First-principles data

compound  space group  case  functional  result
Mg2IrCu3  No. 166  -  DFT-r2SCAN  volume per atom 14.5 Å^3/atom
Pb2As3O6Br  No. 11  n-type conduction  HSE06 + spin-orbit coupling  Seebeck coefficient α for a doping density of 1e+18/cm³ at room temperature -580 μV/K; Seebeck coefficient α for a doping density of 1e+19/cm³ at room temperature -383 μV/K; Seebeck coefficient α for a doping density of 1e+20/cm³ at room temperature -195 μV/K; Seebeck coefficient α for a doping density of 1e+21/cm³ at room temperature -64 μV/K